Simulation summary

Formula, Symmetry, Functional, Result
ordered Sr0.5Ca0.5Ag3, Pmm2, PET-OMat-S (machine-learned potential), unit cell volume 187.1 Å³; number of atoms in the cell 8
A15 GaNb3, -, MS0, unit cell volume (Z = 2) 135.7 Å³; volume per atom 16.96 Å³